At the r2SCAN level, monoclinic Ga5Au2Mg5 (C2/m) shows a DOS at the Fermi level of 0.29 per eV per atom.
At the r2SCAN level, tetragonal AuCo2Y5 (I4/mcm) shows a DOS at the Fermi level of 0.83 per eV per atom.